First-principles data

Formula  Space group  measured  Theory  Result
V₂MoSi₆  C222, #21  -  r2SCAN meta-GGA  formation energy relative to the convex hull 12 meV/atom; energy of cohesion 5.23 eV per atom; total DOS at the Fermi energy 0.39 per eV per atom; band-structure Sommerfeld coefficient γ_band 8.19 mJ/(mol K²); mass density 5.28 g/cm^3
molybdenum dioxide (MoO2)  Pnma, #62  MoO2 (distorted rutile, P21/c): density 6.47 g/cm³  r2SCAN+U  formation energy relative to the convex hull 83 meV/atom; total DOS at the Fermi energy 0.06 per eV per atom; band-structure Sommerfeld coefficient γ_band 0.45 mJ/(mol K²); mass density 5.95 g/cm^3
Hg₂PuF₄  C2/m, #12  -  r2SCAN+U  formation energy relative to the convex hull 144 meV/atom; total DOS at the Fermi energy 0.64 per eV per atom; band-structure Sommerfeld coefficient γ_band 10.64 mJ/(mol K²); mass density 7.12 g/cm^3; N(E_F) with SOC 0.65 per eV per atom
LaIr2Si  Cmcm  -  r2SCAN meta-GGA  formation energy relative to the convex hull 0.0 meV/atom; energy of cohesion 6.78 eV per atom; total DOS at the Fermi energy 0.40 per eV per atom; band-structure Sommerfeld coefficient γ_band 3.80 mJ/(mol K²); mass density 12.05 g/cm^3; heat of formation with spin-orbit effects included -1.051 eV per atom
RbPdPbBi  R3m, #160  -  r2SCAN+rVV10  formation energy relative to the convex hull 43 meV/atom; energy of cohesion 3.08 eV per atom; total DOS at the Fermi energy 0.26 per eV per atom; band-structure Sommerfeld coefficient γ_band 2.40 mJ/(mol K²); mass density 7.72 g/cm^3; heat of formation with spin-orbit effects included -0.339 eV per atom
CaRh₃Ge₆  Cmcm, #63  -  r2SCAN meta-GGA  formation energy relative to the convex hull 113 meV/atom; energy of cohesion 4.60 eV per atom; total DOS at the Fermi energy 0.32 per eV per atom; band-structure Sommerfeld coefficient γ_band 7.5 mJ/(mol K²); mass density 7.17 g/cm^3
Y₅SnSe₅  C2/m, #12  -  r2SCAN+rVV10  formation energy relative to the convex hull 11 meV/atom; energy of cohesion 5.45 eV per atom; total DOS at the Fermi energy 0.20 per eV per atom; band-structure Sommerfeld coefficient γ_band 5.1 mJ/(mol K²); mass density 5.36 g/cm^3; heat of formation with spin-orbit effects included -1.932 eV per atom
V2Fe3Zn  P4/mmm  -  r2SCAN meta-GGA  formation energy relative to the convex hull 113 meV/atom; energy of cohesion 4.15 eV per atom; total DOS at the Fermi energy 0.65 per eV per atom; band-structure Sommerfeld coefficient γ_band 9.24 mJ/(mol K²); mass density 7.44 g/cm^3
La₂InSn₅  Pbam, #55  -  r2SCAN meta-GGA  formation energy relative to the convex hull 0.0 meV/atom; energy of cohesion 3.90 eV per atom; total DOS at the Fermi energy 0.47 per eV per atom; band-structure Sommerfeld coefficient γ_band 8.88 mJ/(mol K²); mass density 7.43 g/cm^3; heat of formation with spin-orbit effects included -0.584 eV per atom
Hf₂Pd₅Pt₅  C2/m, #12  -  r2SCAN meta-GGA  formation energy relative to the convex hull 19 meV/atom; energy of cohesion 5.87 eV per atom; total DOS at the Fermi energy 0.61 per eV per atom; band-structure Sommerfeld coefficient γ_band 17.3 mJ/(mol K²); mass density 16.42 g/cm^3; heat of formation with spin-orbit effects included -0.719 eV per atom
Nb₁₄PtGa  Cmmm, #65  -  r2SCAN meta-GGA  formation energy relative to the convex hull 47 meV/atom; energy of cohesion 6.31 eV per atom; total DOS at the Fermi energy 0.91 per eV per atom; band-structure Sommerfeld coefficient γ_band 34.4 mJ/(mol K²); mass density 9.23 g/cm^3; heat of formation with spin-orbit effects included -0.150 eV per atom
Hf3FeGa3  C2/m  -  r2SCAN meta-GGA  formation energy relative to the convex hull 56 meV/atom; energy of cohesion 5.08 eV per atom; total DOS at the Fermi energy 0.44 per eV per atom; band-structure Sommerfeld coefficient γ_band 7.21 mJ/(mol K²); mass density 10.87 g/cm^3; heat of formation with spin-orbit effects included -0.466 eV per atom
Rh₅IrB₄  C2/m, #12  -  r2SCAN meta-GGA  formation energy relative to the convex hull 39 meV/atom; energy of cohesion 6.24 eV per atom; total DOS at the Fermi energy 0.47 per eV per atom; band-structure Sommerfeld coefficient γ_band 11.1 mJ/(mol K²); mass density 11.1 g/cm^3; heat of formation with spin-orbit effects included -0.327 eV per atom
Ni₄Rh₂Zn  C2/m, #12  -  r2SCAN meta-GGA  formation energy relative to the convex hull 54 meV/atom; energy of cohesion 4.50 eV per atom; total DOS at the Fermi energy 0.80 per eV per atom; band-structure Sommerfeld coefficient γ_band 13.23 mJ/(mol K²); mass density 10.05 g/cm^3
LaNi3In2  P-62m  -  r2SCAN meta-GGA  formation energy relative to the convex hull 39 meV/atom; energy of cohesion 4.12 eV per atom; total DOS at the Fermi energy 0.82 per eV per atom; band-structure Sommerfeld coefficient γ_band 11.58 mJ/(mol K²); mass density 8.36 g/cm^3
Pd₅AlI₂  I4/mmm, #139  density 8.405 g/cm³ (single crystal, X-ray density, X-ray diffraction)  r2SCAN+rVV10  formation energy relative to the convex hull 6 meV/atom; energy of cohesion 4.04 eV per atom; total DOS at the Fermi energy 0.33 per eV per atom; band-structure Sommerfeld coefficient γ_band 6.16 mJ/(mol K²); mass density 8.33 g/cm^3; heat of formation with spin-orbit effects included -0.422 eV per atom
Mg3HfRh4  P4/mmm  -  r2SCAN meta-GGA  formation energy relative to the convex hull 0.0 meV/atom; energy of cohesion 4.90 eV per atom; total DOS at the Fermi energy 0.36 per eV per atom; band-structure Sommerfeld coefficient γ_band 6.72 mJ/(mol K²); mass density 9.00 g/cm^3; heat of formation with spin-orbit effects included -0.737 eV per atom
TaNb2W2  Cmcm  -  r2SCAN meta-GGA  formation energy relative to the convex hull 23 meV/atom; energy of cohesion 7.40 eV per atom; total DOS at the Fermi energy 0.87 per eV per atom; band-structure Sommerfeld coefficient γ_band 10.30 mJ/(mol K²); mass density 14.32 g/cm^3; heat of formation with spin-orbit effects included -0.041 eV per atom
La₃Cu₃Ga₈  Immm, #71  -  r2SCAN meta-GGA  formation energy relative to the convex hull 100 meV/atom; energy of cohesion 3.81 eV per atom; total DOS at the Fermi energy 0.21 per eV per atom; band-structure Sommerfeld coefficient γ_band 7.0 mJ/(mol K²); mass density 7.25 g/cm^3
AgPu4O12  C2/m  -  r2SCAN meta-GGA  formation energy relative to the convex hull 91 meV/atom; energy of cohesion 5.40 eV per atom; total DOS at the Fermi energy 0.07 per eV per atom; band-structure Sommerfeld coefficient γ_band 2.7 mJ/(mol K²); mass density 7.49 g/cm^3; heat of formation with spin-orbit effects included -2.536 eV per atom
FeIr₃Al₂  P4/mmm, #123  -  r2SCAN meta-GGA  formation energy relative to the convex hull 15 meV/atom; energy of cohesion 6.29 eV per atom; total DOS at the Fermi energy 0.22 per eV per atom; band-structure Sommerfeld coefficient γ_band 3.18 mJ/(mol K²); mass density 14.11 g/cm^3; heat of formation with spin-orbit effects included -0.729 eV per atom
MgPd₄Ga₂  Cc, #9  -  r2SCAN meta-GGA  formation energy relative to the convex hull 76 meV/atom; energy of cohesion 4.01 eV per atom; total DOS at the Fermi energy 0.29 per eV per atom; band-structure Sommerfeld coefficient γ_band 4.76 mJ/(mol K²); mass density 9.14 g/cm^3
NiSn₂Te₂F₂  P4̄m2, #115  -  r2SCAN meta-GGA  formation energy relative to the convex hull 209 meV/atom; energy of cohesion 3.46 eV per atom; total DOS at the Fermi energy 0.47 per eV per atom; band-structure Sommerfeld coefficient γ_band 7.70 mJ/(mol K²); mass density 6.61 g/cm^3; heat of formation with spin-orbit effects included -0.958 eV per atom
LaNi₂GaSn  P4/nmm, #129  -  r2SCAN meta-GGA  formation energy relative to the convex hull 25 meV/atom; energy of cohesion 4.43 eV per atom; total DOS at the Fermi energy 0.83 per eV per atom; band-structure Sommerfeld coefficient γ_band 9.85 mJ/(mol K²); mass density 7.80 g/cm^3; heat of formation with spin-orbit effects included -0.562 eV per atom
YHf₂In₄  I4/mmm, #139  -  r2SCAN meta-GGA  formation energy relative to the convex hull 20 meV/atom; energy of cohesion 4.16 eV per atom; total DOS at the Fermi energy 0.43 per eV per atom; band-structure Sommerfeld coefficient γ_band 7.07 mJ/(mol K²); mass density 9.14 g/cm^3; heat of formation with spin-orbit effects included -0.385 eV per atom
InNb3Te3  P21/m  -  r2SCAN+rVV10  formation energy relative to the convex hull 65 meV/atom; energy of cohesion 4.75 eV per atom; total DOS at the Fermi energy 0.39 per eV per atom; band-structure Sommerfeld coefficient γ_band 6.44 mJ/(mol K²); mass density 7.33 g/cm^3; heat of formation with spin-orbit effects included -0.389 eV per atom
Sc₆AlP₂Se₃  C2/m, #12  -  r2SCAN meta-GGA  formation energy relative to the convex hull 95 meV/atom; energy of cohesion 5.04 eV per atom; total DOS at the Fermi energy 0.32 per eV per atom; band-structure Sommerfeld coefficient γ_band 9.0 mJ/(mol K²); mass density 4.08 g/cm^3
PdIn2  Fm-3m  -  r2SCAN meta-GGA  formation energy relative to the convex hull 9 meV/atom; energy of cohesion 3.45 eV per atom; total DOS at the Fermi energy 0.37 per eV per atom; band-structure Sommerfeld coefficient γ_band 2.58 mJ/(mol K²); mass density 8.54 g/cm^3
Y3As2Te  P-3m1  -  r2SCAN+rVV10  formation energy relative to the convex hull 1 meV/atom; energy of cohesion 5.42 eV per atom; total DOS at the Fermi energy 0.23 per eV per atom; band-structure Sommerfeld coefficient γ_band 3.18 mJ/(mol K²); mass density 5.81 g/cm^3; heat of formation with spin-orbit effects included -1.808 eV per atom
CoCu₂Al₈  C2/m, #12  -  r2SCAN meta-GGA  formation energy relative to the convex hull 108 meV/atom; energy of cohesion 3.90 eV per atom; total DOS at the Fermi energy 0.24 per eV per atom; band-structure Sommerfeld coefficient γ_band 6.2 mJ/(mol K²); mass density 4.11 g/cm^3
Hf₅TiFe₆  Immm, #71  -  r2SCAN meta-GGA  formation energy relative to the convex hull 73 meV/atom; energy of cohesion 5.50 eV per atom; total DOS at the Fermi energy 0.36 per eV per atom; band-structure Sommerfeld coefficient γ_band 10.2 mJ/(mol K²); mass density 11.81 g/cm^3; heat of formation with spin-orbit effects included -0.137 eV per atom
Pr₄Pd₁₀In₂₁  C2/m, #12  -  r2SCAN meta-GGA  formation energy relative to the convex hull 0.0 meV/atom; total DOS at the Fermi energy 0.31 per eV per atom; band-structure Sommerfeld coefficient γ_band 25.9 mJ/(mol K²); mass density 8.91 g/cm^3